Simulation summary

| formula | symmetry | system | method | result |
|---|---|---|---|---|
| Ca3LaSbTe3 | No. 132 | - | HSE06 | calculated minimum direct band gap 0.78 eV |
| elpasolite Cs2KAlF6 | Fm-3m | gap: HSE06, wavelength: 193, thickness: 500 | r2SCAN with independent particles and HSE06's gap, where absorption reaches 1 per μm | E(α = 1 μm⁻¹) 9.51 eV |
| monoclinic Na3YCl6 | - | - | PBE | shear elastic modulus 8.7 GPa; E 22 GPa |
| CrSBr | P42/mmc | - | r2SCAN+rVV10 | average electron effective mass 0.26 m_e |
| Li2CN2 | No. 139 | - | r2SCAN | electronic dielectric constant 3.03; frequency of the lowest Γ-point optical mode 144 1/cm; ω_max(Γ) with LO–TO splitting 2228 1/cm |
| ordered K0.5Li0.5N3 | No. 140 | - | PBEsol | E_form -0.2 eV per atom |
| CdZnS2 | P-4m2 | - | LDA | average electron effective mass 0.13 m_e |
| LiOCN | R3m | - | r2SCAN, of the electrons alone, at long wavelengths | refractive index 1.564; birefringence Δn 0.303 |
| L12 YIn3 | - | - | PBEsol | near-Fermi-level density of states (DOS, window half-width ≈ 0.2 eV) 0.443 states/eV per atom; average Fermi velocity 7.244 10⁵ m/s; direction-averaged Drude plasma frequency 6.446 eV; product of resistivity and electron mean free path, averaged over directions 10.77 10⁻¹⁶ Ω m² |
| HfIn2SiTe | No. 129 | - | r2SCAN+rVV10 | transport spin polarisation Pt (negative for minority spin) 0.0 %; Fermi velocity (RMS average) 8.27 10⁵ m/s; lowest Drude plasma frequency in any crystal direction 2.41 eV; ρ × λ 20.8 10⁻¹⁶ Ω m²; minimum ρλ over the transport axes 15.6 10⁻¹⁶ Ω m²; ρλ along the worst axis 62.0 10⁻¹⁶ Ω m² |
| Li2NdSi2 | No. 123 | - | PBE | E_form -0.4 eV per atom |
| SrZn2Sb2 | Pnma | - | r2SCAN | net magnetization 0.0 Bohr magnetons per atom |